DFT results

compound & symmetry & theory & remark & result & experiment \\
\hline
tetragonal Ga$_2$GeTe & I$\bar{4}$2d & r2SCAN & - & density 5.32 g/cm³; energy above competing phases -19 meV/atom; cohesive energy 3.20 eV/atom & - \\
amorphous Si46Al25Ti20B9 oxide & - & r2SCAN+rVV10 & a learned potential made the glass & density 2.625 g/cm³; Young's modulus 72.134 GPa; mean coordination of the cations 4.156; mean bond length 1.700 Å; formation energy -3.012 eV/atom & - \\
tetragonal Ba$_2$CaRuS$_6$ & I4/m & r2SCAN & - & density 4.208 g/cm³; mean distance to the nearest neighbour 2.538 Å; lattice constant a 6.400 Å; lattice constant c 11.72 Å; mean distance from the S site to its first shell of neighbours 2.336 Å & - \\
CaCuSnS2 & P21/m & r2SCAN & - & density 4.48 g/cm³; energy above competing phases 48 meV/atom; cohesive energy 4.16 eV/atom; states at Fermi level 0.06 per eV per atom & - \\
amorphous 90.5In$_2$O$_3$–9.5ZnO (mol%) & - & r2SCAN+rVV10 & a learned potential made the glass & density 6.80 g/cm³ & - \\
hexagonal RuSiV & P6$_3$/mmc & r2SCAN & - & density 7.723 g/cm³; mean distance to the nearest neighbour 2.461 Å; lattice constant a 4.230 Å; lattice constant c 4.997 Å; mean distance from the Ru site to its 7 nearest neighbours 2.544 Å & - \\
CoBTe3 & P-3 & r2SCAN+rVV10 & - & density 6.53 g/cm³; energy above competing phases 202 meV/atom; cohesive energy 3.68 eV/atom; states at Fermi level 0.26 per eV per atom & - \\
tetragonal Bi$_3$OSr$_5$ & I4/mcm & r2SCAN+rVV10 & - & density 6.03 g/cm³ & - \\
hexagonal Be$_3$Ir & P6$_3$/mmc & r2SCAN & - & density 9.58 g/cm³; energy above competing phases 88 meV/atom; cohesive energy 5.08 eV/atom; states at Fermi level 0.26 per eV per atom & - \\
RbLaNb2O7 & Imma & r2SCAN & - & density 5.16 g/cm³ & - \\
orthorhombic MgO$_6$PdV$_2$ & Amm2 & r2SCAN+U & - & density 3.69 g/cm³; energy above competing phases 184 meV/atom & - \\
a-Si$_{0.82}$Zr$_{0.18}$O$_{0.494}$N$_{1.004}$ & - & r2SCAN+rVV10 & a learned potential made the glass & density 3.426 g/cm³; Young's modulus 174.103 GPa; mean coordination of the cations 4.290; mean bond length 1.815 Å; formation energy -1.736 eV/atom & - \\
tetragonal N$_3$Nb$_2$ & P$\bar{4}$m2 & r2SCAN & - & density 7.36 g/cm³; energy above competing phases 26 meV/atom; cohesive energy 6.56 eV/atom; states at Fermi level 0.23 per eV per atom & - \\
cubic Ni$_3$Si & Fm$\bar{3}$m & PBEsol & - & density 8.111 g/cm³; mean distance to the nearest neighbour 2.386 Å; lattice constant a 5.509 Å; mean distance from the Ni site to its 8 nearest neighbours 2.386 Å & Ni3Si (Pm-3m): density = 7.87 g/cm³ \\
tetragonal InRhSc$_2$ & P4/mmm & r2SCAN & - & density 6.52 g/cm³; energy above competing phases 30 meV/atom; cohesive energy 4.76 eV/atom; states at Fermi level 0.62 per eV per atom & - \\
hexagonal N$_3$TiW$_2$ & P$\bar{6}$2c & r2SCAN & - & density 12.80 g/cm³; cohesive energy 6.74 eV/atom; states at Fermi level 0.39 per eV per atom & - \\
amorphous 65HfO$_2$–19SiO$_2$–16BaO (mol%) & - & r2SCAN+rVV10 & a learned potential made the glass & density 7.217 g/cm³; Young's modulus 95.416 GPa; mean coordination of the cations 5.943; mean bond length 2.182 Å; formation energy -3.528 eV/atom & - \\
hexagonal Laves phase Co$_3$GeMn$_2$ & P6$_3$/mmc & r2SCAN & - & density 7.77 g/cm³; energy above competing phases 77 meV/atom; cohesive energy 4.25 eV/atom; states at Fermi level 0.72 per eV per atom & - \\
hexagonal Cu$_3$Mg$_2$Si & P6$_3$/mmc & r2SCAN & - & density 5.29 g/cm³; energy above competing phases -74 meV/atom; cohesive energy 3.54 eV/atom; states at Fermi level 0.21 per eV per atom & - \\
SrNiO2 & Pmmn & r2SCAN+U & - & density 5.63 g/cm³ & - \\
La2Co3RuGe4 & P-4m2 & r2SCAN & - & density 7.96 g/cm³; energy above competing phases 12 meV/atom; cohesive energy 4.96 eV/atom; states at Fermi level 0.56 per eV per atom & - \\
monoclinic Ni$_7$Ta$_2$ & C2/m & r2SCAN & - & density 12.03 g/cm³; energy above competing phases 28 meV/atom; cohesive energy 5.66 eV/atom; states at Fermi level 0.66 per eV per atom & - \\
V5PdSb3 & P63/mcm & r2SCAN & - & density 7.75 g/cm³; energy above competing phases 164 meV/atom; cohesive energy 4.05 eV/atom; states at Fermi level 0.39 per eV per atom & - \\
Ba6Mg2MnHfMo2O18 & Immm & r2SCAN & - & density 6.60 g/cm³; energy above competing phases 34 meV/atom; cohesive energy 5.86 eV/atom & - \\
CaIr2O5 & Pm & r2SCAN & - & density 9.26 g/cm³; energy above competing phases 92 meV/atom; cohesive energy 5.27 eV/atom & - \\
orthorhombic Co$_5$Ge & Cmme & r2SCAN & - & density 8.97 g/cm³; cohesive energy 4.56 eV/atom; states at Fermi level 0.75 per eV per atom & - \\
amorphous 57In$_2$O$_3$–29.9Ga$_2$O$_3$–13.1ZnO (mol%) & - & r2SCAN+rVV10 & a learned potential made the glass & density 6.31 g/cm³ & - \\
tetragonal HgNiPd$_2$ & P4/mmm & r2SCAN & - & density 12.87 g/cm³; energy above competing phases 85 meV/atom; cohesive energy 3.40 eV/atom; states at Fermi level 0.67 per eV per atom & - \\
trigonal Cr$_3$S$_{12}$Sc$_2$ & P321 & r2SCAN & - & density 2.94 g/cm³; energy above competing phases 163 meV/atom; cohesive energy 4.12 eV/atom & - \\
tetragonal BaNi$_2$P$_4$ & I4/mmm & r2SCAN & - & density 5.12 g/cm³; energy above competing phases -13 meV/atom; cohesive energy 4.31 eV/atom; states at Fermi level 0.37 per eV per atom & - \\
Sr2ZnO3 & C2/c & r2SCAN & - & density 5.30 g/cm³; energy above competing phases 10 meV/atom; cohesive energy 4.79 eV/atom & - \\
tetragonal Ge$_2$MgMn$_3$ & P4mm & r2SCAN & - & density 5.50 g/cm³; energy above competing phases 37 meV/atom; cohesive energy 3.40 eV/atom; states at Fermi level 0.37 per eV per atom & - \\